Calculated properties

Ga3InRh4Ca2 (P-4m2) by r²SCAN → DOS within ~0.4 eV of EF 0.383 states/eV per atom
ordered HfS0.5Te1.5 (Pm) by HSE06+D3(BJ) → DOS within ~0.4 eV of EF 0.118 states/eV per atom
TaSn2S4Se2 (P-3m1), neutral Sn interstitial, 36-atom cell by r2SCAN+D3(BJ)-ATM+SOC → DOS within ~0.4 eV of EF 0.250 states/eV per atom
SnPd2Ca (P63/mmc), Pb_Sn center, 1 in 8 by HSE06 → DOS within ~0.4 eV of EF 0.401 states/eV per atom